DFT results

Formula	Symmetry	Case	Functional	Remark	Result
stibnite S3Sb2	-	tin dopant on an antimony site (SnSb), Wyckoff 4c, x = 0.35, y = 0.25, z = 0.96, in the chemical potential limit that most favors the defect	r2SCAN+rVV10 with HSE06 band edges	further charges may be stable	defect formation energy with EF halfway between the VBM and CBM 0.33 eV
orthorhombic InLaNi4	Cmmm	-	WC	doubtful: it includes the strain energy of another functional's geometry	formation enthalpy -0.26 eV per atom